First-principles data

C$_{12}$H$_{14}$N$_2$O$_8$S$_2$ [P2$_1$/c]
functional: r2SCAN+rVV10
unit-cell volume (76 atoms): 718.2 Å³

NbBiCa$_2$O$_6$ [I4/m]
functional: DFT-PBE
unit-cell volume: 287.9 Å³
number of atoms in the cell: 20

Ta2NbCN2 [Amm2]
functional: DFT-PBE
cell volume V: 140.1 Å³
number of formula units Z: 2

ZnPd$_4$Ti$_5$ [Pmmm]
functional: DFT-r2SCAN
unit cell volume (10 atoms): 154.2 Å³

Ga$_2$FeSe$_4$ [I$\bar{4}$2m]
functional: PET-OMat-S (machine-learned potential)
unit cell volume: 348.0 Å³
number of formula units Z: 2

Ca2Co5C4 [Fmmm]
functional: DFT-r2SCAN
unit-cell volume: 469.0 Å³
number of formula units Z: 4
volume per atom: 10.66 Å³

Ti$_{15}$AlN$_{16}$ [Im$\bar{3}$m]
functional: DFT-r2SCAN
conventional cell volume: 602.2 Å³
number of atoms in the cell: 64

Be$_{16}$Mg$_7$Sb$_2$Te$_{23}$ [P1]
functional: HSEsol
volume of the conventional unit cell (Z = 1): 1221 Å³

Co$_2$Fe$_3$Cr$_2$ [Cm]
functional: DFT-PBEsol
cell volume V (14 atoms): 150.1 Å³

Mn3Sn [P4mm]
functional: DFT-r2SCAN
cell volume V: 65.21 Å³
number of atoms in the cell: 4
volume per atom: 16.30 Å³

Li$_2$AgNa$_3$Sb$_2$ [P3m1]
functional: DFT-r2SCAN
cell volume: 190.6 Å³
number of formula units Z: 1

Zr2TiSiO8 [Pm]
functional: DFT-r2SCAN
unit cell volume (12 atoms): 144.4 Å³

Sn$_2$ZrO$_4$ [P2$_1$/c]
functional: r2SCAN+rVV10
cell volume: 233.0 Å³
number of formula units Z: 2

NiAs-type rhodium monotelluride
functional: r2SCAN+rVV10
cell volume: 78.96 Å³
number of formula units Z: 2

CsNiCl3 [P63/mmc]
functional: DFT-r2SCAN
unit cell volume: 268.8 Å³
number of formula units Z: 2
volume per atom: 26.88 Å³

Nb2TaCoO5 [Amm2]
functional: r2SCAN+U
volume of the conventional unit cell: 215.3 Å³
number of atoms in the cell: 18
volume per atom: 11.96 Å³